DFT-r2SCAN gives the random-alloy phase of V3Si0.25Sn0.75 (No. 223) an average magnitude of the local V spin moment (atomic spheres) of 0.92 μ_B.